Ga$_{4}$NP$_{3}$ (Amm2, orthorhombic)
functional: PET-MAD-S 1.6 (machine-learned potential)
volume per atom: 18 Å³ per atom

zinc molybdate (P$\bar{1}$, triclinic)
functional: DFT (r2SCAN)
Pugh ratio (K/G): 2.66
longitudinal sound velocity v$_{L}$: 5.03 km s⁻¹
transverse speed of sound: 2.52 km s⁻¹
average elastic wave velocity v$_{m}$: 2.82 km s⁻¹
T$_{D}$: 346 K
minimum phonon thermal conductivity: 0.95 W/mK

I4/mcm Ta$_{2}$B (001) on top of Pnnm OsP$_{2}$ (101)
functional: r2SCAN+rVV10
smallest cross-interface atomic separation: 2.57 angstrom
dipole-induced potential shift at the interface: 0.12 eV

Sc-Co-Al compound Sc$_{3}$Co$_{2}$Al (P4/mmm, tetragonal)
functional: DFT (r2SCAN)
occupation n_3d per Sc atom: 2.0
barycentre of the filled part of the Sc 3d band referenced to the Fermi energy: -1.78 eV
occupation n_3d per Co atom: 7.9
barycentre of the filled part of the Co 3d band referenced to the Fermi energy: -1.93 eV
occupation n_3p per Al atom: 2.5
barycentre of the filled part of the Al 3p band referenced to the Fermi energy: -2.37 eV

PbZrO3 (Imma), Ga substituting for Pb, 1 in 8
functional: LC-ωPBE
computed HOMO-LUMO energy gap ΔE$_{HL}$: 6.795 eV
net spin magnetization integrated over the cell: 1 Bohr magnetons

LaZn2Si2 (P4/mmm)
functional: DFT (r2SCAN)
La-5d N(E$_{F}$) per eV per La atom: 0.42
La-4f N(E$_{F}$) per eV per La atom: 0.13
Zn-3d N(E$_{F}$) per eV per Zn atom: 0.013
Si-3p N(E$_{F}$) per eV per Si atom: 0.23

Ge$_{4}$SeS$_{3}$ (P$\bar{1}$, triclinic), N$_{Se}$
functional: r2SCAN+rVV10 with HSE06 band edges
remark: further charges may be stable
(0/-) defect level above the top of the valence band: 0.19 eV
(0/-) defect level below the bottom of the conduction band: 1.44 eV

zinc tungsten nitride (ZnWN$_{2}$) (R3m, rhombohedral), (0001) surface plane
functional: DFT (r2SCAN)
remark: may be polar
surface formation energy: 1.7 J m-2

BaBiSbO$_{6}$ (P$\bar{3}$1c, trigonal), N$_{O}$
functional: r2SCAN with HSE06 band edges
300 K emission peak width (FWHM) for capture of a VBM hole by the -1 charge state: 0.49 eV

Co-Al compound Co$_{2}$Al$_{3}$ (I4/mmm, tetragonal)
functional: DFT (r2SCAN)
volume per atom: 12 Å³ per atom

Zr$_{2}$TiNi$_{3}$PdAs$_{4}$ (Pm, monoclinic)
functional: HSE06 + spin-orbit coupling
Seebeck coefficient α at room temperature without doping: 1 μV K⁻¹
Seebeck coefficient α at 600 K without doping: -6 μV K⁻¹
Seebeck coefficient α at 900 K without doping: -13 μV K⁻¹

Rb$_{2}$YSbTe$_{4}$ (P2/m, monoclinic)
functional: PET-OMat-S (machine-learned potential)
shear modulus (VRH average): 15.65 GPa
Hill-averaged Young's modulus: 38.95 GPa
isotropic Poisson ratio (VRH): 0.244
speed of sound (longitudinal, polycrystalline): 3.095 km s⁻¹
polycrystalline shear wave velocity: 1.800 km s⁻¹
Debye temperature from elastic constants: 176.3 K

rutile germania (P4$_{2}$/mnm, tetragonal), Si diffusing interstitially, 4+ charge state
functional: hybrid DFT (HSE06)
E$_{m}$ along [0 0 1]: 0.90 eV

tantalum niobium oxide (TaNb$_{2}$O$_{6}$) (P2$_{1}$/c, monoclinic), (101) surface plane
functional: DFT (r2SCAN)
remark: perhaps lowered by a distortion
surface formation energy: 1.3 J m-2

aluminum selenite (P6$_{3}$/m, hexagonal)
functional: DFT (r2SCAN)
square root of the per-axis mean-square displacement (MSD) of Al at 0 K: 0.047 angstrom
square root of the per-axis mean-square displacement (MSD) of Se at 0 K: 0.037 angstrom
square root of the per-axis mean-square displacement (MSD) of O at 0 K: 0.059 angstrom

bismuth scandium selenide (BiScSe$_{3}$) (R3m, rhombohedral)
functional: r2SCAN+rVV10
Sc–Se nearest-neighbor distance: 2.64 angstrom
Bi–Se nearest-neighbor distance: 2.80 angstrom

LiYSiO$_{4}$ (P2$_{1}$/c, monoclinic), electron carriers
functional: HSE06 + spin-orbit coupling
S at carrier concentration 1e+18 cm⁻³ and T = 900 K: -566 μV K⁻¹
S at carrier concentration 1e+19 cm⁻³ and T = 900 K: -369 μV K⁻¹
S at carrier concentration 1e+20 cm⁻³ and T = 900 K: -182 μV K⁻¹

Sr3Sc2O6 (I4/mmm), (103) surface, ending in Sr over 2 O, from the bulk band edges
functional: hybrid DFT (HSE06)
surface ionisation energy: 4.1 eV

Cr-Co-Ir compound CrCoIr$_{3}$ (P$\bar{1}$, triclinic)
functional: DFT (r2SCAN)
Cr-3d N(E$_{F}$) per eV per Cr atom: 0.68
Co-3d N(E$_{F}$) per eV per Co atom: 0.79
Ir-5d N(E$_{F}$) per eV per Ir atom: 0.60

Zr$_{4}$C$_{3}$N (R$\bar{3}$m, rhombohedral)
functional: DFT (r2SCAN)
computed band-gap energy: 0.0 eV

Ni-Ir-Ga compound Ni$_{14}$IrGa (Amm2, orthorhombic)
functional: DFT (r2SCAN)
resistivity × MFP, worst axis: 11.8 ×10⁻¹⁶ Ω m²
charge-current spin polarization P$_{j}$: 42 %

Sr-In compound SrIn (R$\bar{3}$m, rhombohedral), started as R-3m
functional: DFT (PBEsol)
formation enthalpy: -0.3 eV atom⁻¹

Y$_{4}$SbSe$_{2}$ (Cmcm, orthorhombic)
functional: r2SCAN+rVV10
bulk modulus: 75 GPa

Mg-Li compound MgLi$_{5}$ (P$\bar{6}$2m, hexagonal)
functional: DFT (PBEsol)
formation enthalpy: 0.0 eV atom⁻¹

Rb4AgAuSb2 (C2/m)
functional: r2SCAN+rVV10 shifted to the HSE06 gap
refractive index n$_{b}$ at 589 nm: 2.78
refractive index (589 nm, 28° from c): 3.35
refractive index at 589 nm in a direction 29° from the a axis: 3.79

Li$_{6}$Ba$_{3}$Fe$_{3}$Al$_{3}$As$_{8}$P (Pmmn, orthorhombic), double counting: fixed, bands: r2scan, kelvin: 600
functional: r2SCAN+DMFT at 600 K with a fixed double counting, paramagnetic
DMFT-calculated electronic gap of the paramagnet: 0.0 eV
largest long-time local moment (z component, paramagnetic DMFT): 0.96 Bohr magnetons
largest equal-time local moment ⟨m_z²⟩^(1/2) from dynamical mean-field theory (DMFT): 2.09 Bohr magnetons

strontium aluminum hafnium oxide (SrAl$_{2}$HfO$_{6}$) (R3, rhombohedral)
functional: MACE-MPA-0 (machine-learned potential)
formation enthalpy: -3.2 eV atom⁻¹

Ta-Zr-Mn compound TaZrMn$_{4}$ (F$\bar{4}$3m, cubic)
functional: hybrid DFT (HSE06)
magnetic moment per atom: 1.8 μ_B/atom

Mg-Mn-Rh-Pt compound MgMnRhPt (F$\bar{4}$3m, cubic)
functional: DFT-LDA
near-Fermi-level density of states (DOS, window half-width ≈ 0.2 eV): 0.488 states/eV per atom
mean Fermi speed: 2.714 10⁵ m/s
spin polarisation of the electronic states near the Fermi level: 50.07 %
maximum local spin moment: 3.394 Bohr magnetons

K2CsOI (P4/mmm)
functional: DFT (PBEsol)
lowest zone-center optical phonon frequency (negative if imaginary): 26.90 1/cm

CePt2GeSi (P4/nmm)
functional: DFT (r2SCAN)
Drude plasma energy ħΩ_p: 3.61 eV
root-mean-square Fermi velocity: 3.86 ×10⁵ m/s
bulk resistivity × electron mean free path: 16.6 ×10⁻¹⁶ Ω m²
smallest principal plasma frequency: 2.02 eV
ω$_{p}$,max: 4.18 eV
ρ$_{0λ}$ along the best axis: 12.8 ×10⁻¹⁶ Ω m²

Na$_{2}$Li$_{2}$CoTeO$_{6}$ (C2, monoclinic)
functional: hybrid DFT (HSE06)
computed band-gap energy: 3.6 eV